Computed values

Formula	Space group	Method	Result
Cr3GeB4	Pmmm	DFT (PBEsol)	volume of the conventional unit cell (8 atoms) 68.32 Å³
BaSrCa2As2O	I4mm	MACE-MPA-0 (machine-learned potential)	unit cell volume 368.2 Å³; number of atoms in the cell 14
RbKS	Pnma	r2SCAN+rVV10	unit cell volume (12 atoms) 379.8 Å³
Pt8AgAu	P2/m	EAM (force field)	unit cell volume (10 atoms) 153.4 Å³
Mg2Bi2O7	C2/m	MS2	cell volume V 327.6 Å³; number of atoms in the cell 22
PbBi2ZrO6	Pmm2	DFT (PBEsol)	volume of the unit cell 172.1 Å³; number of formula units Z 1; volume per atom 17.21 Å³
K2SnSbCl	P3m1	r2SCAN+rVV10	cell volume V (5 atoms) 169.0 Å³
Ta2As3P	P1	DFT (PBEsol)	unit cell volume 102.4 Å³; number of formula units Z 1; volume per atom 17.07 Å³
Ag3PS4 (silver orthothiophosphate)	I-43m	r2SCANh	unit cell volume (16 atoms) 313.8 Å³
Mn3Pt7	Cmmm	r2SCAN meta-GGA	cell volume (Z = 2) 298.8 Å³
NiAs-type manganese monoselenide	-	r2SCAN meta-GGA	cell volume V (4 atoms) 78.96 Å³
Cs2CO3 (dicesium carbonate)	P21/c	PBE0	unit cell volume 529.0 Å³; number of formula units Z 4; volume per atom 22.04 Å³